Computed values

According to r2SCAN, VAsO₄ (space group Pnna) has an electron effective mass of 2.60 electron masses.

At the r2SCAN+D3(BJ) level, C₁₂H₁₂N₂Te₂ (space group P-1) shows an electron effective mass of 1.25 electron masses.